First-principles data

| Formula | Functional | Remark | Result |
|---|---|---|---|
| Pmn21 AgCd2GaS4(010) on top of R-3m RbErS2(0001) | r2SCAN+rVV10 | - | interfacial work of separation 0.323 J/m2; closest atomic contact across the interface 3.49 Å; interfacial dipole 2.68 eV |
| Ru(0001) on NbC(001) | r2SCAN+rVV10 | - | interfacial work of separation 3.74 J/m2; W_adh (upper limit 2 × metal surface energy) 3.74 J/m2; angle of contact 81.2 degrees; vertical distance across the interface 2.09 Å |
| Fm-3m Al(111) on Fddd TiSi2(001), fit 2 | r2SCAN+rVV10 | - | interfacial work of separation 2.79 J/m2; closest atomic contact across the interface 2.68 Å; work function difference (Al minus TiSi2) 0.417 eV |
| Fm-3m Ir2P(111) on top of P-3m1 HfSe2(0001) | r2SCAN+rVV10 | this method failed a lab check: work of separation | interfacial work of separation 1.37 J/m2 |
| I4/mmm Bi2O2Te(112) on top of P63/mmc MoSe2(0001) | r2SCAN+rVV10 | - | interfacial work of separation 0.391 J/m2; closest atomic contact across the interface 3.35 Å; interfacial dipole -0.111 eV |
| Im-3m Nb(100) on I4/mmm TiGa3(112) | r2SCAN+rVV10 | - | interfacial work of separation 3.40 J/m2; closest atomic contact across the interface 2.56 Å; work function difference (Nb minus TiGa3) -0.50 eV |
| Pm-3m Rb3AuO(110) on top of P42/mnm MgF2(100) | r2SCAN+rVV10 | - | interfacial work of separation 0.247 J/m2; closest atomic contact across the interface 2.85 Å; interfacial dipole -1.24 eV |
| P-3m1 SnS2(0001) on top of F-43m BN(110) | r2SCAN+rVV10 | - | interfacial work of separation 0.281 J/m2; closest atomic contact across the interface 3.33 Å; interfacial dipole 0.0469 eV |
| P-3m1 La2O2S(0001) on top of R-3m Al4C3(0001) | r2SCAN+rVV10 | - | interfacial work of separation 0.62 J/m2; closest atomic contact across the interface 1.99 Å; interfacial dipole -0.79 eV |
| Pm-3m FeCo(110) on P4/nmm CaHCl(001) | r2SCAN+rVV10 | this method failed a lab check: work of separation | interfacial work of separation 0.394 J/m2 |
| Pnma SnSe(100) on top of P42/mnm SnO2(100) | r2SCAN+rVV10 | - | interfacial work of separation 0.548 J/m2; closest atomic contact across the interface 2.16 Å; interfacial dipole -1.81 eV |
| Pca21 ZrO2(100) on Fm-3m BaSe(100) | r2SCAN+rVV10 | - | interfacial work of separation 0.849 J/m2; closest atomic contact across the interface 2.56 Å; interfacial dipole 1.51 eV |
| CoAl(110) on IrSi(011) (MnP structure) | r2SCAN+rVV10 | this method failed its lab check | interfacial work of separation 3.41 J/m2; W_adh (upper limit 2 × metal surface energy) 3.41 J/m2; angle of contact 74 degrees |
| P-6m2 MoP(10-10) on top of F-43m InAs(110) | r2SCAN+rVV10 | this method failed a lab check: work of separation | interfacial work of separation 0.78 J/m2 |
| P42/mnm GeO2(110) on top of F-43m GaN(110), coincidence cell 2 | r2SCAN+rVV10 | - | interfacial work of separation 0.608 J/m2; closest atomic contact across the interface 2.04 Å; interfacial dipole 0.219 eV |
| P21/c HfO2(111) on top of P21/c TaON(111), coincidence cell 3 | r2SCAN+rVV10 | - | interfacial work of separation 3.28 J/m2; closest atomic contact across the interface 2.03 Å; interfacial dipole -0.276 eV |
| Pnma Mg2SiO4(100) on I41/amd HfSiO4(110) | r2SCAN+rVV10 | - | interfacial work of separation 0.71 J/m2; closest atomic contact across the interface 1.98 Å; interfacial dipole -0.16 eV |
| R-3m Ti5Al2C3(0001) on Pnna GeAsSe(001) | r2SCAN+rVV10 | this method failed a lab check: work of separation | interfacial work of separation 2.53 J/m2 |
| C2/m As2Te3(100) on top of P42/ncm AuBr(001) | r2SCAN+rVV10 | - | interfacial work of separation 0.19 J/m2; closest atomic contact across the interface 3.52 Å; interfacial dipole 0.09 eV |
| P63/mmc WSe2(0001) on top of I-42m Ag2ZnSnS4(001) | r2SCAN+rVV10 | - | interfacial work of separation 0.40 J/m2; closest atomic contact across the interface 2.72 Å; interfacial dipole -0.50 eV |
| Fm-3m Ba2MgWO6(100) on P42/nmc ZrO2(001) | r2SCAN+rVV10 | - | interfacial work of separation 1.35 J/m2; closest atomic contact across the interface 1.95 Å; interfacial dipole -0.78 eV |
| Immm V3B4(001) on top of P21/c As2Se3(010) | r2SCAN+rVV10 | this method failed a lab check: work of separation | interfacial work of separation 2.67 J/m2 |
| P-3m1 HfS2(0001) on top of P-3m1 SnS2(0001), coincidence cell 2 | r2SCAN+rVV10 | - | interfacial work of separation 0.233 J/m2; closest atomic contact across the interface 3.38 Å; interfacial dipole 0.0407 eV |
| F-43m BN(111)A on top of R-3c Ga2O3(0001), coincidence cell 2 | r2SCAN+rVV10 | - | interfacial work of separation 3.43 J/m2; closest atomic contact across the interface 1.65 Å; interfacial dipole 0.972 eV |
| F-43m SiGe(110) on top of P63/mmc MoS2(0001) | r2SCAN+rVV10 | - | interfacial work of separation 0.27 J/m2; closest atomic contact across the interface 3.08 Å; interfacial dipole -0.16 eV |
| Pm-3m CuAu3(100) on top of P4mm BaTiO3(100) | r2SCAN+rVV10 | this method failed a lab check: work of separation | interfacial work of separation 1.37 J/m2 |
| Pm-3m TiIr3(100) on top of Pnma MoO3(100) | r2SCAN+rVV10 | this method failed a lab check: work of separation | interfacial work of separation 2.21 J/m2 |
| C2/m Nb2Se(100) on Im-3m W(110), fit 2 | r2SCAN+rVV10 | - | interfacial work of separation 3.20 J/m2; closest atomic contact across the interface 2.55 Å; work function difference (Nb2Se minus W) -0.952 eV |
| P21/m ZrSe3(001) on top of Pnma LaCrO3(001) | r2SCAN+rVV10 | - | interfacial work of separation 0.41 J/m2; closest atomic contact across the interface 3.21 Å; interfacial dipole -0.20 eV |
| Pnma YCrO3(100) on P3121 Te(10-10) | r2SCAN+rVV10 | - | interfacial work of separation 0.50 J/m2; closest atomic contact across the interface 2.50 Å; interfacial dipole -0.03 eV |
| Pd(111) on polar orthorhombic hafnia-structured HfO2(100) | r2SCAN+rVV10 | this method failed a lab check: a work of adhesion's change between two substrates | interfacial work of separation 1.42 J/m2; W_adh (upper limit 2 × metal surface energy) 1.42 J/m2; angle of contact 104 degrees |
| P63/mmc Ru(0001) on top of Pnma Sr2Si(010) | r2SCAN+rVV10 | this method failed a lab check: work of separation | interfacial work of separation 2.61 J/m2 |